Simulation summary

Sc<sub>3</sub>Zn<sub>2</sub>Ga (P-3m1) by PBEsol → softest optical mode frequency at q = 0 (negative if unstable) 100.7 cm⁻¹, basal-plane resistivity due to electron-phonon scattering at 300 K 29.42 μΩ·cm, phonon-limited electrical resistivity ρ<sub>c</sub> at 300 K 30.74 μΩ·cm, λ 0.253, electron mean free path (EMFP) at 300 K 4.999 nm
tetragonal GeO<sub>2</sub>, Sb–F complex (Sb<sub>Ge</sub>–F<sub>O</sub>) by r²SCAN → transition level (2+/0) above E<sub>v</sub> 2.43 eV
Mg2Co3Ga (P63/mmc) by r²SCAN → perceptual lightness L* 78, CIELAB red-green coordinate a* 2, CIELAB yellow-blue coordinate b* 0.00, chroma (C*<sub>ab</sub>) 2
SrB<sub>2</sub>ZrS<sub>3</sub>O<sub>3</sub> (P1) by HSE06 → theoretical E<sub>gap</sub> 3.35 eV